Compound  Space group  Method  Result
GeNbRh  Pnma, No. 62  PBE  volume of the unit cell (Z = 4) 187.8 Å³
HP-Bi2O3  -  r²SCAN  conventional cell volume 319.8 Å³; number of atoms in the cell 20
CaCs4O12Pu3  Im-3m, No. 229  r²SCAN  volume of the conventional unit cell 672.8 Å³; number of atoms in the cell 40
β-O2Pb  P42/mnm, No. 136  rev-vdW-DF2  cell volume 87.42 Å³; number of formula units Z 2
S4TiZr  P21212, No. 18  r2SCAN+rVV10  unit cell volume 247.6 Å³; number of formula units Z 2; volume per atom 20.63 Å³
LuSb2Te2Y3  Cm, No. 8  r²SCAN  unit cell volume 467.6 Å³; number of formula units Z 2
Fe5Sn  P-3m1, No. 164  r²SCAN  unit-cell volume (6 atoms) 78.78 Å³
HP3-S2Si  -  r2SCAN+rVV10  unit cell volume (12 atoms) 259.7 Å³
As4BGa2In  R3m, No. 160  PBEsol  unit-cell volume (hexagonal axes, Z = 3) 519.9 Å³; volume per atom 21.66 Å³
Pt2RhY3  Cmmm, No. 65  r²SCAN  unit cell volume (Z = 4) 497.5 Å³
GeLi2MgTe4  I-4, No. 82  PBEsol  volume of the unit cell (Z = 2) 490.9 Å³
CuPdSr2  R3m, No. 160  r2SCAN+rVV10  volume of the conventional unit cell (hexagonal axes) 379.4 Å³; number of formula units Z 3
Cl3KNi  C2/m, No. 12  PBEsol  cell volume V 517.2 Å³; number of atoms in the cell 20; volume per atom 25.86 Å³
GaGe2InO7  Imma, No. 74  r²SCAN  unit cell volume 440.8 Å³; number of formula units Z 4; volume per atom 10.02 Å³
Cd5Cu2  P63/mmc, No. 194  PBE  unit cell volume 534.2 Å³; number of atoms in the cell 28
Sb6O8S  R-3  PBEsol  volume of the unit cell (hexagonal axes, 45 atoms) 762.3 Å³